## RhCo in I41/amd, (110) surface, 10.2 Å film
PBEsol+DMFT results
coefficient of the T-linear term in the electronic heat capacity: 30.92 mJ/(mol K²)

## cubic RuCa4 in Pm-3m
PBEsol+DMFT results
coefficient of the T-linear term in the electronic heat capacity: 10.230 mJ/(mol K²)

## hexagonal CrTaGe in P-62m
PBEsol+DMFT results
coefficient of the T-linear term in the electronic heat capacity: 3.984 mJ/(mol K²)

## rock-salt vanadium mononitride (VN) in Fm-3m
PBEsol+DMFT results
coefficient of the T-linear term in the electronic heat capacity: 6.244 mJ/(mol K²)
lab value: Sommerfeld coefficient 8.6 mJ/(mol K²) (B1, low-temperature specific heat)

## tetragonal Co2Rh(100) surface in P4/nmm, 5.2 Å film
PBEsol+DMFT results
coefficient of the T-linear term in the electronic heat capacity: 75.75 mJ/(mol K²)

## monoclinic Nb2ScO6 in P21/c
PBEsol+DMFT results
coefficient of the T-linear term in the electronic heat capacity: 13.275 mJ/(mol K²)

## Ti4C2O in C2/m
PBEsol+DMFT results
coefficient of the T-linear term in the electronic heat capacity: 9.261 mJ/(mol K²)

## RhIrPt2 in F222
PBEsol+DMFT results
coefficient of the T-linear term in the electronic heat capacity: 13.308 mJ/(mol K²)

## beta-titanium tribromide (TiBr3), at 3 GPa
PBEsol+DMFT results
coefficient of the T-linear term in the electronic heat capacity: 11.432 mJ/(mol K²)

## tetragonal Al3Cr4 in I4/mmm, -0.8% biaxial strain in the (001) plane
PBEsol+DMFT results
coefficient of the T-linear term in the electronic heat capacity: 31.535 mJ/(mol K²)

## PdB in I41/amd
PBEsol+DMFT results
coefficient of the T-linear term in the electronic heat capacity: 1.314 mJ/(mol K²)

## tetragonal Al10RhCuNi8 in I4/mmm, +3% biaxial strain in the (001) plane
PBEsol+DMFT results
coefficient of the T-linear term in the electronic heat capacity: 21.04 mJ/(mol K²)

## B1 titanium monocarbide (TiC)
PBEsol+DMFT results
coefficient of the T-linear term in the electronic heat capacity: 0.666 mJ/(mol K²)
lab value: Sommerfeld coefficient 0.51 mJ/(mol K²) (B1 (NaCl type))

## ThCr2Si2-type Fe2ErGe2(100) surface, 3.9 Å film
PBEsol+DMFT results
coefficient of the T-linear term in the electronic heat capacity: 62.95 mJ/(mol K²)

## rhombohedral NiIr3 in R-3m
PBEsol+DMFT results
coefficient of the T-linear term in the electronic heat capacity: 12.964 mJ/(mol K²)

## orthorhombic Cu3Ag3Co2 in Amm2, +3% shear strain between [010] and [001]
PBEsol+DMFT results
coefficient of the T-linear term in the electronic heat capacity: 112.64 mJ/(mol K²)

## tetragonal ordered Ba1.5Ca0.5Ti2O5 in I4/mmm, on the lattice of Ba3EuTi4O10
PBEsol+DMFT results
coefficient of the T-linear term in the electronic heat capacity: 16.263 mJ/(mol K²)

## monoclinic V2GeO6 in C2/m
PBEsol+DMFT results
coefficient of the T-linear term in the electronic heat capacity: 154.89 mJ/(mol K²)

## WCo2 in Fd-3m
PBEsol+DMFT results
coefficient of the T-linear term in the electronic heat capacity: 14.619 mJ/(mol K²)

## orthorhombic Au3CuTiZr in Imm2
PBEsol+DMFT results
coefficient of the T-linear term in the electronic heat capacity: 17.214 mJ/(mol K²)

## Ti2CuAl3 in R-3m, +1.5% biaxial strain in the (11-20) plane
PBEsol+DMFT results
coefficient of the T-linear term in the electronic heat capacity: 18.774 mJ/(mol K²)

## tetragonal Ru2Ir in I4/mmm, on the lattice of IrPt2
PBEsol+DMFT results
coefficient of the T-linear term in the electronic heat capacity: 8.757 mJ/(mol K²)

## Cr3FeCo4 in I4/mmm, +1.5% biaxial strain in the (001) plane
PBEsol+DMFT results
coefficient of the T-linear term in the electronic heat capacity: 42.096 mJ/(mol K²)

## rhombohedral NiCo2Ta(0001) surface in R-3m, 18.5 Å film
PBEsol+DMFT results
coefficient of the T-linear term in the electronic heat capacity: 19.464 mJ/(mol K²)

## orthorhombic ZnNi2Sc in Immm
PBEsol+DMFT results
coefficient of the T-linear term in the electronic heat capacity: 7.932 mJ/(mol K²)

## hexagonal Co3RuLa2(10-10) surface in P63/mmc, 4.4 Å film
PBEsol+DMFT results
coefficient of the T-linear term in the electronic heat capacity: 83.52 mJ/(mol K²)

## L11 PdPt in R-3m
PBEsol+DMFT results
coefficient of the T-linear term in the electronic heat capacity: 7.978 mJ/(mol K²)

## monoclinic CuSrF6 in C2/m, on the lattice of CaCuF6
PBEsol+DMFT results
coefficient of the T-linear term in the electronic heat capacity: 23.336 mJ/(mol K²)

## monoclinic H2V2O5 in C2/m
PBEsol+DMFT results
coefficient of the T-linear term in the electronic heat capacity: 48.546 mJ/(mol K²)

## TiAl8 in I4/mmm
PBEsol+DMFT results
coefficient of the T-linear term in the electronic heat capacity: 13.644 mJ/(mol K²)

## tetragonal RhMo in P4/mmm
PBEsol+DMFT results
coefficient of the T-linear term in the electronic heat capacity: 2.804 mJ/(mol K²)

## tetragonal SnAuCo in I4/mmm
PBEsol+DMFT results
coefficient of the T-linear term in the electronic heat capacity: 9.216 mJ/(mol K²)